Within GGA-PBE, CdZnSb4 (F222) is found to have a cell volume V of 734.8 Å³, a number of formula units Z of 4 and a volume per atom of 30.62 Å³.

Within LDA, Ba2ScTaO6 (P4/mmm) is found to have a cell volume V of 134.5 Å³ and a number of atoms in the cell of 10.

Within PET-OMat-S (machine-learned potential), Ga₄PBiSb₂ (P4̄2m) is found to have a cell volume V (8 atoms) of 227.2 Å³.

Ra₆Po₅ (C2/m) was studied in r²SCAN+rVV10, where its cell volume V (Z = 2) equals 1172 Å³.

NaAlP₂SeS₅ (P1) was studied in r²SCAN+D3(BJ), where its cell volume V equals 212.8 Å³, its number of atoms in the cell equals 10 and its volume per atom equals 21.28 Å³.

Within GGA-PBEsol, Sr₂ZrFeO₆ (Fm3̄m) (remark: doubtful) is found to have a cell volume V (Z = 4) of 480.1 Å³.

Within GGA-PBEsol, Cd₃PBi (Pmm2) is found to have a cell volume V (5 atoms) of 136.0 Å³.

Within r²SCAN, GdAlSi (P6̄m2) is found to have a cell volume V (Z = 1) of 61.35 Å³.

Within r²SCAN, FeSbSe (P21/c) is found to have a cell volume V of 215.8 Å³ and a number of formula units Z of 4.

Within r²SCANh, RuSi15C16 (P3m1) is found to have a cell volume V (32 atoms) of 334.4 Å³.

Within HSEsol, MgGa₂Te₂Se₂ (C2) is found to have a cell volume V (14 atoms) of 394.0 Å³ and a volume per atom of 28.14 Å³.

Within LDA, Sn₃PbTe₄ (Pm3̄m) is found to have a cell volume V of 245.3 Å³, a number of atoms in the cell of 8 and a volume per atom of 30.66 Å³.

Sb₃AsTe₆ (R3m) was studied in r²SCAN+D4, where its cell volume V (hexagonal axes) equals 956.4 Å³, its number of atoms in the cell equals 30 and its volume per atom equals 31.88 Å³.

Within GGA-PBEsol, NbTi (Pm3̄m) is found to have a cell volume V (Z = 1) of 33.48 Å³.

infinite-layer NdNiO₂ was studied in CHGNet 0.3.0 (machine-learned potential), where its cell volume V equals 50.58 Å³, its number of atoms in the cell equals 4 and its volume per atom equals 12.65 Å³.

Within r²SCAN, La2Ir2Al (Cmce) is found to have a cell volume V of 446.6 Å³ and a number of formula units Z of 4.

Zr₄AgZn₃ (P4/mmm) was studied in GGA-PBEsol, where its cell volume V equals 145.9 Å³ and its number of atoms in the cell equals 8.

Within PET-OMat-S (machine-learned potential), wurtzite MgTe (P6₃mc) is found to have a cell volume V (Z = 2) of 138.1 Å³.

InFe3O6 (R3) was studied in SevenNet-0 (machine-learned potential), where its cell volume V (hexagonal axes) equals 337.9 Å³ and its number of formula units Z equals 3.

Within HSE03, ω-Zr (P6/mmm) is found to have a cell volume V of 69.26 Å³, a number of atoms in the cell of 3 and a volume per atom of 23.09 Å³.

Within GGA-PBEsol, Mg₃Sn₂Te₅ (C2/m) is found to have a cell volume V (20 atoms) of 562.3 Å³ and a volume per atom of 28.11 Å³.

Within r²SCAN, SrCaRu₂Os₂As₄ (C222) is found to have a cell volume V (20 atoms) of 382.6 Å³ and a volume per atom of 19.13 Å³.

BeZnTeS (Pm) was studied in GGA-PBEsol, where its cell volume V (Z = 2) equals 163.7 Å³.

Within MACE-MPA-0 (machine-learned potential), cubic CaVO3 (Pm-3m) is found to have a cell volume V of 57.44 Å³ and a number of formula units Z of 1.

D03 Fe₃Ga was studied in GGA-PBEsol, where its cell volume V equals 181.9 Å³, its number of formula units Z equals 4 and its volume per atom equals 11.37 Å³.

Within HSE06+D3, Li₂PdCl₆ (R3̄) is found to have a cell volume V (hexagonal axes, 27 atoms) of 541.9 Å³.

Within r²SCANh, Bi2Ga4O9 (Pbam) is found to have a cell volume V (Z = 2) of 387.6 Å³.

BeAl2Rh3 (P-3m1) was studied in PET-OMAD-S (machine-learned potential), where its cell volume V (Z = 1) equals 73.81 Å³ and its volume per atom equals 12.30 Å³.

Within r²SCAN+rVV10, Cs₄Bi₂O₅ (C2/m) is found to have a cell volume V of 571.3 Å³ and a number of atoms in the cell of 22.

Within r²SCAN, Be₃CdCu₃S₇ (R3m) is found to have a cell volume V (hexagonal axes, Z = 3) of 714.0 Å³ and a volume per atom of 17.00 Å³.

Within r²SCAN+rVV10, TlAgCd₂Te₃ (P6₃/mmc) is found to have a cell volume V of 454.2 Å³ and a number of atoms in the cell of 14.

Hf2Se3S3 (Pm) was studied in r²SCAN+rVV10, where its cell volume V equals 179.4 Å³, its number of atoms in the cell equals 8 and its volume per atom equals 22.43 Å³.